r2SCAN+U+rVV10 gives RbMoBr3Cl3 [Cm] a dNN(Mo–Cl) of 2.31 angstrom, a dNN(Mo–Br) of 2.43 angstrom and a dNN(Rb–Cl) of 3.45 angstrom. r2SCAN predicts that La2Zn3Al5 [Ibam] has an elastic constant C44 of 57.1 GPa, an elastic constant C55 of 64.3 GPa and an elastic constant C66 of 64.5 GPa. r2SCAN gives the 119Sn Mössbauer spectrum of YSn2Ge [P4/mmm] a Sn isomer shift δ (vs. CaSnO3 or SnO2) of 2.42 mm/s, a nuclear quadrupole splitting of Sn of -1.19 mm/s, a principal EFG component Vzz at the Sn site of 14.3 ×10²¹ V/m² and an electric field gradient asymmetry η at the tin nucleus of 0.04. r2SCAN predicts that MoB3 [R-3m] has a plasma frequency of 2.97 eV, a Fermi-surface rms average of vF of 5.30 ×10⁵ m/s, a figure of merit ρ0λ of 31.4 ×10⁻¹⁶ Ω m², a lowest plasma frequency ωp of 2.95 eV, a maximum Drude plasma frequency of 3.01 eV and a figure of merit ρλ along the optimal transport axis of 30.5 ×10⁻¹⁶ Ω m². r2SCAN predicts that AgAu4 [C2/m] has an elastic constant C46 of 7.1 GPa. Stillinger-Weber (force field) predicts that Cd3ZnSSe3 [P3m1] has a Voigt–Reuss–Hill shear modulus of 33.73 GPa, an isotropic Young's modulus in the Voigt–Reuss–Hill (VRH) scheme of 85.54 GPa, an elastic stiffness constant C11 of 109.8 GPa, an elastic stiffness constant C12 of 41.90 GPa, an elastic stiffness constant C13 of 34.65 GPa and an elastic stiffness constant C33 of 111.7 GPa. r2SCAN predicts that a substitutional Bi impurity at the Mn site in MnZn2WO6 [R3] (substituted fraction x = 1/4) (remark: not the ground state) has an energy of substitution of 3.66 eV. SevenNet-0 (machine-learned potential) predicts that YCa2SbO6 [R3] has a lowest ω_opt(Γ) (< 0 if imaginary) of 148.6 cm^-1.